[DFT (r2SCAN)] Tm6Ni13Zn3 (R-3m) (remark: 4f moments left out; the magnetic order is undecided): net moment = 0.73 μB/formula unit
[DFT (r2SCAN)] TiV2Au2C2 (R-3m): total spin moment = 0.00 μB/formula unit
[r²SCAN+rVV10] Cs2PdSn6 (P-62m): total spin moment = 0.00 μB per formula unit
[DFT (r2SCAN)] MoReAlSi3 (P42/mnm): total spin moment = 0.00 μB/formula unit
[DFT (r2SCAN)] NaLi(N3)2 (P-4): magnetic moment per formula unit = 0.00 μB
[DFT (r2SCAN)] Ta3Sb (Pm-3n): total spin moment per formula unit = 0.00 μB
[PBE+U] Sr2IrCoO6 (P-1): net magnetic moment per formula unit = 0.00 μB
[r²SCAN+U+rVV10] (NH4)2Ni(H2P2O7)2·2H2O (P-1) (remark: the magnetic order is undecided): magnetic moment per formula unit = 2.00 μB
[PBEsol+U] H4CrO2Br2 (C2/m): total spin moment = 4.00 μB/formula unit
[DFT (r2SCAN)] Cs3NaLiAl3TiF18 (Cm): total spin moment = 0.00 μB/formula unit
[r²SCAN+U] Sr3Fe2GaO9 (P-3m1): magnetic moment = 7.17 μB/formula unit
[r²SCAN+rVV10] α-potassium hydrogen difluoride: magnetic moment per formula unit = 0.00 μB
[DFT (r2SCAN)] LuHf3Rh2 (Fmm2) (remark: the magnetic order is undecided): total magnetic moment per formula unit = 0.7 μB
[DFT (r2SCAN)] BaIn4Se7 (Pmn21): total spin moment = 0.00 μB per formula unit
[DFT (r2SCAN)] Hf3TiC4 (R-3m): net magnetic moment per formula unit = 0.00 μB
[DFT (r2SCAN)] Li8B18O (P-3m1): net moment = 0.00 μB per formula unit